Pt2CuAl [P4/mmm, #123]; PET-OMat-S (machine-learned potential); volume of the unit cell (4 atoms): 56.32 Å³
HfWRu [Cmmm, #65]; DFT-r2SCAN; volume of the conventional unit cell: 2576 Å³; number of formula units Z: 52
Ni6InBi [Pmm2, #25]; DFT-PBE; unit cell volume (8 atoms): 108.6 Å³
α-SnO [P4/nmm]; DFT (LDA); cell volume: 66.61 Å³; number of atoms in the cell: 4
AgBi2Se3Cl [P2_1/m, #11]; r²SCAN+rVV10; cell volume V: 355.9 Å³; number of atoms in the cell: 14
TaRu5Al4 [P4/mmm, #123]; PET-OMat-S (machine-learned potential); conventional cell volume: 141.3 Å³; number of atoms in the cell: 10
Sc2Pd3Sn [P-3m1, #164]; DFT-r2SCAN; volume of the unit cell (6 atoms): 106.0 Å³
spinel In2ZnO4 [Fd-3m]; DFT-PBE; unit cell volume: 742.3 Å³; number of atoms in the cell: 56; volume per atom: 13.25 Å³
Sc2SnSe5 [P-1]; r²SCAN+rVV10; conventional cell volume: 798.4 Å³; number of atoms in the cell: 32
Mn2MoN [P-6m2, #187]; DFT-r2SCAN; cell volume: 44.48 Å³; number of formula units Z: 1; volume per atom: 11.12 Å³
Rb3K2CuAsP [R3m, #160]; HISS; unit-cell volume (hexagonal axes, Z = 3): 768.3 Å³
PbSnSSe [Cm, #8]; DFT-PBEsol; conventional cell volume: 622.3 Å³; number of formula units Z: 6
C18H14O2Te2 [P-1, #2]; rVV10; unit cell volume (36 atoms): 415.1 Å³; volume per atom: 11.53 Å³
AgInGa2Br8 [P-3, #147]; r²SCAN+rVV10; cell volume V (Z = 1): 365.0 Å³; volume per atom: 30.42 Å³
CaGeC [P4/nmm, #129]; DFT (LDA); volume of the unit cell: 100.3 Å³; number of formula units Z: 2
CdZnSSe [P3m1]; DFT-r2SCAN; volume of the conventional unit cell: 288.7 Å³; number of formula units Z: 3
Y2MnZrS6 [R3, #146]; PET-OMat-S (machine-learned potential); cell volume V (hexagonal axes): 688.8 Å³; number of formula units Z: 3; volume per atom: 22.96 Å³
Ca6SiGeO2 [P4/mmm, #123]; DFT-HSE06; volume of the conventional unit cell: 208.9 Å³; number of atoms in the cell: 10
ScSbSeTe2 [R3m]; PET-OMAD-S+D3(BJ) (machine-learned potential); unit cell volume (hexagonal axes): 396.2 Å³; number of formula units Z: 3
Ag4WO4 [I4/mmm]; DFT-PBE; unit cell volume (18 atoms): 265.1 Å³
Zn2SSe [P3m1, #156]; PBEsol+D3(BJ); cell volume: 80.63 Å³; number of atoms in the cell: 4; volume per atom: 20.16 Å³
Cd5ZnSeS3Te2 [Cm, #8]; DFT-r2SCAN; unit-cell volume (Z = 2): 671.2 Å³
Sc2MgNi2 [P4/mbm]; DFT-r2SCAN; unit-cell volume: 170.7 Å³; number of atoms in the cell: 10; volume per atom: 17.07 Å³
CrB-type CaSi; DFT-PBEsol; cell volume (8 atoms): 184.6 Å³; volume per atom: 23.07 Å³
Sc2Ga3N5 [Imm2]; DFT-PBEsol; unit-cell volume: 249.1 Å³; number of formula units Z: 2; volume per atom: 12.45 Å³
Cd5S2Te3 [I-4m2, #119]; DFT-r2SCAN; cell volume: 619.0 Å³; number of atoms in the cell: 20
TiCoCuAl [P4mm]; PET-OMAD-S (machine-learned potential); unit cell volume: 50.47 Å³; number of formula units Z: 1; volume per atom: 12.62 Å³
Cu3Pt2O5 [P4_2/m, #84]; r²SCAN+U; cell volume V (20 atoms): 232.8 Å³; volume per atom: 11.64 Å³
Ti3Mo4C7 [P3m1, #156]; DFT-r2SCAN; volume of the unit cell (14 atoms): 143.6 Å³; volume per atom: 10.26 Å³
Zr3SiO8 [Cmmm, #65]; DFT-PBE; unit cell volume: 282.8 Å³; number of formula units Z: 2
Cu2ZnSnSe3S [Cm]; DFT-r2SCAN; volume of the unit cell: 355.7 Å³; number of formula units Z: 2; volume per atom: 22.23 Å³
Rh3CuZn4 [I4/mmm, #139]; DFT-r2SCAN; cell volume (Z = 2): 209.4 Å³